At the r2SCAN+rVV10 level, RbLi2AcSb2 (P-3m1) shows a basal-plane hole effective mass of 0.33 m0 and a c-axis hole effective mass of 2.6 m0. According to r²SCAN, Cu2MgSiSe2S2 (Fmm2) has an a-axis hole effective mass of 0.70 m0, a c-axis hole effective mass of 1.3 m0 and a mh* along b of 1.4 m0. According to r2SCAN+U, K2Li3FeO4 (P21/c) has an a-axis hole effective mass of 1.8 m0, a mh* (⊥ ab plane) of 40 m0 and a mh* along b of 44 m0. According to r²SCAN, Ca2RhRuO6 (P2_1/c) has a m* of holes at 13° from the normal to (001) of 2.0 m0, a mh* (13° from a) of 2.8 m0 and a mh* along b of 3.0 m0. According to r²SCAN, Sr7O(BO3)4 (C2/c) has an effective mass of holes at 19° to the bc-plane normal of 20 m0 and a hole effective mass mh* at 19° from [001] of 41 m0. At the r²SCAN level, Na3Mn2TaS6 (C2/m) shows an effective mass of holes at 6° to the bc-plane normal of 0.78 m0, a mh* along b of 1.0 m0 and a hole effective mass mh* at 6° from [001] of 2.2 m0. At the r2SCAN+rVV10 level, Na3Bi2MnSe6 (P-1) shows a hole mass along an axis tilted 21° from [1−10] of 0.69 m0, a hole mass along an axis tilted 13° from [111] of 1.0 m0 and a hole mass along an axis tilted 18° from [01−1] of 1.5 m0. At the r²SCAN level, yttria (Pbca) shows a c-axis hole effective mass of 3.2 m0, an a-axis hole effective mass of 4.4 m0 and a mh* along b of 4.7 m0. At the r²SCAN level, Ca8P5Cl (I-4) shows a basal-plane hole effective mass of 0.70 m0 and a c-axis hole effective mass of 1.0 m0. At the r2SCAN+U level, KNiH9C2O10 (P-1) shows a hole mass along an axis tilted 11° from [101] of 1.3 m0, a hole mass along an axis tilted 2° from [11−1] of 4.6 m0 and a hole mass along an axis tilted 10° from [1−10] of 9.5 m0. At the r²SCAN level, δ-tantalum oxynitride shows a basal-plane hole effective mass of 0.49 m0 and a c-axis hole effective mass of 1.2 m0. At the r2SCAN+rVV10 level, C3H9AsN6O4 (P-1) shows an effective mass of holes at 3° to the bc-plane normal of 4.7 m0 and a mh* (12° from b*) of 20 m0. At the r2SCAN+U level, Rb2TlMo3F12 (C2/m) shows a mh* along b of 1.5 m0 and a c-axis hole effective mass of 48 m0. At the r²SCAN level, CaNb2S4 (Pbcm) shows a mh* along b of 0.45 m0, an a-axis hole effective mass of 0.71 m0 and a c-axis hole effective mass of 0.74 m0. At the r²SCAN level, CsKGa2H8 (R-3) shows a basal-plane hole effective mass of 3.3 m0 and a c-axis hole effective mass of 5.4 m0. According to r2SCAN+U, Ca2YMoO6 (P2_1/c) has a hole effective mass mh* at 15° from [001] of 1.8 m0, a mh* along b of 2.0 m0 and an effective mass of holes at 15° to the bc-plane normal of 5.2 m0. At the r2SCAN+rVV10 level, C30H30Dy2N2O16 (P-1) shows a hole mass along an axis tilted 3° from [01−1] of 5.7 m0 and a hole mass along an axis tilted 4° from [011] of 45 m0. At the r2SCAN+rVV10 level, RbLiZnBr4 (P2_1/m) shows a mh* along b of 0.55 m0 and an a-axis hole effective mass of 3.5 m0. According to r2SCAN+rVV10, Rb6CaBr8 (R-3) has a basal-plane hole effective mass of 10 m0. According to r²SCAN, Sr2AlPaO6 (P2_1/c) has a mh* (12° from a) of 9.4 m0, a mh* along b of 9.9 m0 and a m* of holes at 12° from the normal to (001) of 12 m0. According to r²SCAN, K2BaIrO5 (Immm) has a mh* along b of 2.4 m0, an a-axis hole effective mass of 5.0 m0 and a c-axis hole effective mass of 47 m0. According to r2SCAN+rVV10, LuPS4 (P21/c) has a mh* along b of 1.1 m0, a hole effective mass mh* at 16° from [001] of 1.2 m0 and an effective mass of holes at 16° to the bc-plane normal of 7.5 m0. At the r2SCAN+rVV10 level, BaZrH2Cl8 (P-1) shows a mh* (4° from b*) of 2.0 m0, a mh* (3° from a) of 3.5 m0 and a mh* (⊥ ab plane) of 33 m0. At the r2SCAN+rVV10 level, H3S2 (P1) shows a hole mass along an axis tilted 9° from [111] of 3.0 m0, a hole mass along an axis tilted 23° from [1−10] of 3.6 m0 and a hole mass along an axis tilted 11° from [11−1] of 6.7 m0. According to r²SCAN, NaLi3Ce2Se6 (C2/m) has a c-axis hole effective mass of 0.44 m0 and a mh* along b of 5.2 m0. At the r²SCAN level, K3InF4 (Pmn21) shows a c-axis hole effective mass of 0.92 m0, a mh* along b of 1.1 m0 and an a-axis hole effective mass of 26 m0. At the r²SCAN level, ScVPt2Sn2 (Pmn21) shows an a-axis hole effective mass of 1.7 m0, a c-axis hole effective mass of 3.1 m0 and a mh* along b of 3.9 m0. At the r2SCAN+rVV10 level, ThIBr3 (C2/m) shows a mh* along b of 1.1 m0, a mh* (2° from a) of 1.2 m0 and a m* of holes at 2° from the normal to (001) of 3.7 m0. At the r2SCAN+U+rVV10 level, HgTiCl3 (P-1) shows a mh* (14° from b*) of 0.38 m0 and a mh* (7° from a) of 0.42 m0. According to r2SCAN+U+rVV10, RbHg2MnCl8 (P-1) has a hole mass along an axis tilted 15° from [110] of 3.5 m0, a m* of holes at 19° from the normal to (001) of 7.4 m0 and a hole mass along an axis tilted 18° from [1−10] of 24 m0. At the r2SCAN+U level, SrCrReO6 (P312) shows a basal-plane hole effective mass of 4.5 m0 and a c-axis hole effective mass of 30 m0. At the r2SCAN+rVV10 level, C6H4ClCu2N5 (Cc) shows a hole effective mass mh* at 2° from [001] of 7.8 m0 and a mh* along b of 18 m0.